First-principles data

| Compound | Space group | observed | Functional | Remark | Result |
|---|---|---|---|---|---|
| monoclinic Na₂TeO₄ | P2₁/c, No. 14 | Na2TeO4 (orthorhombic, Pbcn): density = 4.28 g/cm³ (measured density); Na2TeO4 (phase not stated): formation enthalpy = -313 kcal/mol (298 K) | r2SCAN meta-GGA | - | energy above the convex hull 0.0 meV/atom; cohesive energy E_c 3.81 eV per atom; ρ_calc 4.28 g cm⁻³; energy of formation including the spin-orbit interaction -1.545 eV per atom |
| cubic CuCo₄GaS₈ | F4̄3m, No. 216 | - | r2SCAN meta-GGA | - | energy above the convex hull 0.0 meV/atom; cohesive energy E_c 4.12 eV per atom; ρ_calc 4.79 g cm⁻³ |
| tetragonal Mg₃₀NiCrO₃₂ | P4/mmm, No. 123 | - | r2SCAN+U | - | energy above the convex hull 31 meV/atom; ρ_calc 3.76 g cm⁻³ |
| NiZrF6 | R-3 | - | r2SCAN+U | - | energy above the convex hull 19 meV/atom; ρ_calc 3.81 g cm⁻³ |
| orthorhombic Ca₃AlN₃ | Cmcm, No. 63 | Ca3AlN3 (monoclinic, P21/c): density = 2.993 g/cm³ (single crystal, calculated from X-ray cell) | r2SCAN meta-GGA | - | energy above the convex hull 97 meV/atom; cohesive energy E_c 4.57 eV per atom; ρ_calc 2.86 g cm⁻³ |
| orthorhombic Rb₂Rh₃Se₄ | Fmmm, No. 69 | - | r2SCAN+rVV10 | - | energy above the convex hull 27 meV/atom; cohesive energy E_c 4.05 eV per atom; ρ_calc 5.83 g cm⁻³ |
| orthorhombic BaDy₂NiO₅ | Immm, No. 71 | - | r2SCAN+U | 4f levels left out | energy above the convex hull 5 meV/atom; ρ_calc 8.12 g cm⁻³; M_tot (excl. 4f) 0.00 μB per formula unit |
| orthorhombic C₆HF₃N₄ | P2₁2₁2₁, No. 19 | - | r2SCAN+rVV10 | - | energy above the convex hull 300 meV/atom; cohesive energy E_c 5.35 eV per atom; ρ_calc 1.78 g cm⁻³ |
| HgCd3S4 | P-43m | - | r2SCAN+rVV10 | - | energy above the convex hull 15 meV/atom; cohesive energy E_c 2.76 eV per atom; ρ_calc 5.49 g cm⁻³; energy of formation including the spin-orbit interaction -0.637 eV per atom |
| tetragonal CeMgSbN | P4/nmm, No. 129 | - | r2SCAN meta-GGA | - | energy above the convex hull 46 meV/atom; cohesive energy E_c 4.38 eV per atom; ρ_calc 5.80 g cm⁻³; energy of formation including the spin-orbit interaction -1.132 eV per atom |
| monoclinic Li₄PbPtO₆ | C2, No. 5 | - | r2SCAN meta-GGA | - | energy above the convex hull 0.0 meV/atom; cohesive energy E_c 4.21 eV per atom; ρ_calc 7.13 g cm⁻³; energy of formation including the spin-orbit interaction -1.540 eV per atom |
| La2O3 | R-3 | La2O3 (P-3m1): cohesive energy = 7.052 eV per atom (heats of formation), density = 6.51 g/cm³ (approximate) | r2SCAN meta-GGA | - | energy above the convex hull 102 meV/atom; cohesive energy E_c 6.86 eV per atom; ρ_calc 5.73 g cm⁻³ |